First-principles data

When antimony substituting for bismuth (Sb_Bi) in ZrPd6Bi (P4/mmm) (1 out of 4) is calculated with DFT (PBEsol), the substitution energy is -0.6 eV. When amorphous C69N13Si11O7 at 3.003 g/cm³ is calculated with r²SCAN+rVV10 (remark: a learned potential made the glass; the glass is under strong stress; the alloy has partly unmixed; this method failed its lab check; its conductivities tend to be low), the thermal conductivity at 300 K from Allen-Feldman theory is 1.65 W/m-K and the 300 K thermal diffusivity is 0.780 mm²/s. When Zr4AuGa (P4/mcc) is calculated with DFT (r2SCAN), the reflectance (λ = 450 nm) is 50 %, the reflectance (λ = 550 nm) is 56 %, the reflectance (λ = 633 nm) is 58 % and the reflectance (λ = 650 nm) is 57 %. We ran HSE06 with spin–orbit coupling on PtGeSe3 (C2/m) and found that its σ/τ (undoped, best-conducting axis, 900 K) is 0.0013 ×10¹⁸ per Ω m s, its undoped σ/τ along the second-best conducting axis at 900 K is 0.0011 ×10¹⁸ per Ω m s and its undoped conductivity-to-relaxation-time ratio in the third most conductive principal direction at 900 K is 0.00095 ×10¹⁸ per Ω m s.